Computed values

crystal  symmetry  case  observed  theory  remark  result
NbTaO₅  Cc, #9  -  -  r2SCAN  signs depend on the cell's orientation  Pockels coefficient (r21) -3.26 pm/V; Pockels coefficient (r13) -3.18 pm/V; Pockels coefficient (r53) -1.70 pm/V; Pockels coefficient (r31) -0.57 pm/V
SnTi₃O₈  P2, #3  -  -  r2SCAN+U  -  bulk modulus 219 GPa
BaAsF₅  P1̄, #2  -  -  r2SCAN  -  mean on site force constant (Ba) 97 N/m; mean on site force constant (As) 369 N/m; mean on site force constant (F) 103 N/m
InZn₃Ba  I4mm, #107  -  -  PET-MAD-S 1.6 (machine-learned potential)  -  lowest optical phonon at the zone centre (negative if imaginary) 29.40 cm⁻¹
MgZn2Se2Te  Cmc21  -  -  MACE-MPA-0 (machine-learned potential)  -  formation energy -0.81 eV per atom
GaZn₄Ag₃La₂  P4̄m2, #115  -  -  r2SCAN  -  electrons per atom (filled shells, Zn 3d) 10; band centre from the Fermi level (filled shells, Zn 3d) -7.43 eV; electrons per atom (filled shells, Ga 4s) 1.4; band centre from the Fermi level (filled shells, Ga 4s) -6.21 eV; electrons per atom (filled shells, Ga 4p) 3.0; band centre from the Fermi level (filled shells, Ga 4p) -2.43 eV
Sr2P6O17  P21  -  -  r2SCAN  -  highest polar longitudinal frequency 1385 cm-1
Sr6AlZr2Ge2TaO18  I4/m  (112) surface  -  r2SCAN  -  surface energy 1.33 J/m²
YPd  Cmcm  +2.4% uniaxial strain along [010], other dimensions held  -  PBEsol  -  lowest optical phonon at the zone centre (negative if imaginary) 91.55 cm⁻¹
SnNiHo  P6̄2m, #189  -  -  r2SCAN  -  reflectance (450 nm) 45 %; reflectance (550 nm) 47 %; reflectance (633 nm) 57 %; reflectance (650 nm) 56 %
ordered W₀.₇₅Mo₀.₂₅SeS  P6̄m2, #187  -  -  HSE06 + SOC  -  undoped Seebeck coefficient with scattering by density of states (600 K) 172 μV/K; undoped Seebeck coefficient with scattering by density of states (900 K) 75 μV/K
chromium(VI) oxide (CrO₃)  Ama2, #40  chromium-site vacancy (VCr), chemical potentials set by the host's decomposition products  -  r2SCAN+rVV10 with HSE06 band edges  -  formation energy with Fermi level in mid gap 2.25 eV
Rb₂Si₂S₅  C2/c, #15  -  -  r2SCAN + SOC  -  valence spin splitting 0.00 meV; valence spin splitting coefficient α 0.00 eV Å; conduction spin splitting 0.00 meV; conduction spin splitting coefficient α 0.00 eV Å
IrMn₃V₄  Pmmm, #47  -  -  r2SCAN  -  electrons per atom (filled shells, V 3d) 3.9; band centre from the Fermi level (filled shells, V 3d) -2.11 eV; electrons per atom (filled shells, Mn 3d) 5.8; band centre from the Fermi level (filled shells, Mn 3d) -2.65 eV; electrons per atom (filled shells, Ir 5d) 7.9; band centre from the Fermi level (filled shells, Ir 5d) -4.12 eV
molybdenum disilicide contact to c-BN(110)  -  -  -  r2SCAN with HSE06 band edges  this method failed its lab check  electron barrier 2.88 eV; hole barrier 2.91 eV
BiMgLi  P6₃mc, #186  -  BiMgLi (antifluorite type, F-43m): band gap = 0.4 eV  HSE06  -  theoretical smallest direct gap 0.681 eV